{"formula": "Ni5Al3", "sg": "Cmmm", "case": "+1% biaxial strain in the (010) plane", "xc": "EAM (force field)", "energy relative to the unstrained cell [meV/atom]": 2.000, "mean in-plane stress, positive in tension [GPa]": 2.824}
{"formula": "rutile germania", "sg": "P4₂/mnm", "case": "Ge 3d XPS peak, reference: germanium, in space group 227", "xc": "r2SCAN", "binding energy from the valence band top [eV]": 29.56, "binding energy shift [eV]": 0.20, "initial state part of the shift [eV]": -0.77, "screening part of the shift [eV]": 0.96}
{"formula": "lead(II) telluride", "sg": "P6₃/mmc", "experiment": "PbTe (halite, Fm-3m): hole mass 0.14 m_e (density-of-states); PbTe (rock salt, Fm-3m): hole mass 0.2 m_e", "xc": "r²SCAN+rVV10", "hole mass (in the ab plane) [m_e]": 0.39, "hole mass (along c) [m_e]": 0.14}
{"formula": "Ba4SeTe3", "sg": "Cmmm", "case": "-1.6% biaxial strain in the (001) plane", "xc": "PBEsol", "lowest optical phonon at the zone centre (negative if imaginary) [cm⁻¹]": 39.39, "mean electronic relative permittivity": 6.206, "long-wavelength refractive index (mean over directions)": 2.491}
{"formula": "MgAgCl3", "sg": "P21/m", "case": "neutral Ag vacancy, 40-atom cell, from the pure elements", "xc": "BLYP", "remark": "doubtful: it includes the strain energy of another functional's geometry", "formation energy [eV]": 0.88}
{"formula": "TiTaSi", "sg": "Fmmm", "xc": "r2SCAN", "bulk modulus [GPa]": 189}
{"formula": "BaMg6Sn6", "sg": "Immm", "xc": "r2SCAN", "formation energy [eV per atom]": -0.21}
{"formula": "Ta₅V", "sg": "P4/mmm", "case": "-1.5% [110] uniaxial strain", "xc": "HSE06", "density of states within about 0.2 eV of the Fermi level [states/eV per atom]": 1.115, "energy relative to the unstrained cell [meV/atom]": 2.468, "uniaxial stress, positive in tension [GPa]": -2.768}
{"formula": "amorphous Hf79Y21 oxynitride with 8% N", "xc": "r²SCAN+rVV10", "remark": "a learned potential made the glass", "Cahill-Pohl minimum thermal conductivity at 300 K [W/(m K)]": 0.93, "Cahill-Pohl minimum thermal conductivity at high temperature [W/(m K)]": 1.0, "longitudinal speed of sound [km/s]": 4.99, "transverse speed of sound [km/s]": 2.58}
{"formula": "Na₄NiSeO₆", "sg": "C2", "xc": "r²SCAN+U shifted to the HSE06 gap", "refractive index at long wavelengths": 1.80, "electronic permittivity": 3.24, "refractive index at 589 nm": 1.83, "birefringence at long wavelengths": 0.053, "birefringence at 589 nm": 0.060, "Abbe number": 31}
{"formula": "10H-silicon carbide", "sg": "P3m1", "experiment": "SiC (α, P63mc): hole mass 1 m_e (weighted average)", "xc": "r2SCAN", "electron density of states mass [m_e]": 1.2, "effective density of conduction states at 300 K [per cm³]": 3.4e+19, "distance to the next conduction band [eV]": 0.06, "hole mass [m_e]": 1.4, "hole density of states mass [m_e]": 2.3, "effective density of valence states at 300 K [per cm³]": 8.9e+19}
{"formula": "La₈SiP₃Cl₄", "sg": "R3̄m", "xc": "r²SCAN+rVV10", "absorption of a small sphere in water (400 to 700 nm) [μm²/μm³]": 21, "absorption of a small sphere in water (700 to 1350 nm) [μm²/μm³]": 21}
{"formula": "ordered CaZr₀.₅Ti₀.₅O₃", "sg": "P2₁/c", "xc": "HSE06", "theoretical least direct gap [eV]": 4.58, "theoretical band gap with spin-orbit coupling [eV]": 4.57}
{"formula": "Ag₂PdCl₆", "sg": "Pnnm", "xc": "HSE06", "theoretical band gap [eV]": 1.39}
{"formula": "ordered Ge₀.₇₅Si₀.₂₅O₂", "sg": "P3₂21", "case": "Cl-on-O substitution, Wyckoff 6c, x = 0.19, y = 0.55, z = 0.92", "xc": "HSE06", "transition level above valence band (+1/-1) [eV]": 4.40, "transition level below conduction band (+1/-1) [eV]": 1.54}
{"formula": "K₃TiSe₃", "sg": "C2/m", "xc": "Meep, on r²SCAN+rVV10 with the gap of HSE06", "wire-grid extinction ratio at 193 nm [dB]": 24.4, "wire-grid transmittance at 193 nm [%]": 31}
{"formula": "rhombohedral BFO", "xc": "r2SCAN", "remark": "doubtful", "hole mass (harmonic mean over directions) [m_e]": 1.426}
{"formula": "germanium phosphide", "case": "two-dimensional crystal, untwisted bilayer, P over a subsurface P site of the other layer", "xc": "r²SCAN+D3(BJ)", "binding energy of the two layers [J/m²]": 0.288}
{"formula": "CrN(100) on a CdGeAs₂(100) substrate", "xc": "r²SCAN+rVV10", "work of separation [J/m²]": 1.15, "shortest distance across [Å]": 2.04, "interface dipole [eV]": -0.510}
{"formula": "aluminum nitride", "sg": "Fm3̄m", "xc": "r2SCAN", "mean on site force constant (Al) [N/m]": 283, "mean on site force constant (N) [N/m]": 312}
{"formula": "Ba2MgAg", "sg": "Cmcm", "xc": "r2SCAN", "volume [Å³ per atom]": 36.8}
{"formula": "Hf3B4", "sg": "Immm", "xc": "r2SCAN", "superconducting temperature at other mu star (0.10) [K]": 0.00, "superconducting temperature at other mu star (0.16) [K]": 0.00}
{"formula": "C-type Pr₂O₃(110) on a K₂SiF₆(110) substrate", "xc": "r²SCAN+rVV10", "work of separation [J/m²]": 0.53, "shortest distance across [Å]": 2.48, "interface dipole [eV]": -0.80}
{"formula": "In₂Te₂S", "sg": "C2/m", "case": "hole transport", "xc": "HSE06 + SOC", "Seebeck coefficient at 600 K (doping 1e+18 per cm³) [μV/K]": 576, "Seebeck coefficient at 600 K (doping 1e+19 per cm³) [μV/K]": 379, "Seebeck coefficient at 600 K (doping 1e+20 per cm³) [μV/K]": 194, "Seebeck coefficient at 600 K (doping 1e+21 per cm³) [μV/K]": 68}